formula; symmetry; method; result
ZrTiRh; P4/nmm; r2SCAN-L; cell volume V (Z = 2) 104.5 Å³
La2Ti2O7; C2/m; vdW-DF3-opt2; unit cell volume (22 atoms) 362.0 Å³
FrNpSe3; Pm-3m; r2SCAN+rVV10; "unit-cell volume 166.2 Å³; number of atoms in the cell 5"
ScBiSe; P4/nmm; PBEsol; "conventional cell volume 146.5 Å³; number of atoms in the cell 6"
LiInTe2; R3m; optB88-vdW; "unit-cell volume (hexagonal axes) 397.8 Å³; number of atoms in the cell 12"
FeMn3Ni3; R3m; PBEsol; "unit cell volume (hexagonal axes, Z = 3) 215.3 Å³; volume per atom 10.25 Å³"
MgZnS2; P3m1; PBE; "cell volume V 86.54 Å³; number of atoms in the cell 4"
Ca2CdWO6; P21/c; r2SCAN+U; "unit cell volume 253.0 Å³; number of atoms in the cell 20"
Ti2HfSn; Cmcm; HSE03; "volume of the conventional unit cell 304.6 Å³; number of formula units Z 4"
PbSi4C5; I-4; PET-OMAD-S (machine-learned potential); unit cell volume (Z = 2) 231.0 Å³
TlGaF6; R-3; r²SCAN; "unit cell volume (hexagonal axes) 319.7 Å³; number of formula units Z 3"
Na2Te; Fm-3m; PBEsol; "cell volume (12 atoms) 382.3 Å³; volume per atom 31.86 Å³"
Th3GeSi; Cmmm; r²SCAN; "cell volume 523.0 Å³; number of formula units Z 4"
L12 NbCo3; -; PBEsol; "unit-cell volume 46.16 Å³; number of formula units Z 1; volume per atom 11.54 Å³"
LaBC7; Ama2; PBE; "volume of the conventional unit cell 420.8 Å³; number of formula units Z 4; volume per atom 11.69 Å³"
NaAg2AlCl6; Fm-3m; HSE06; "unit cell volume 955.3 Å³; number of formula units Z 4"